Calculations on Sr2PaP3 in C2/m with r2SCAN+rVV10 shifted to the HSE06 gap yield a long-wavelength limit of the optical refractive index n∞ of 3.18, an ε_inf of 10.1, an index of refraction at 589 nm of 4.20, a long-wavelength Δn of 0.194, a refractive-index anisotropy at 589 nm of 0.848 and an E_onset (direct absorption, α = 1/μm) of 1.71 eV.